r2SCAN run on tetragonal TiTa3Mn2 (space group P4/mmm) finished: density of states at the Fermi level = 0.58 per eV per atom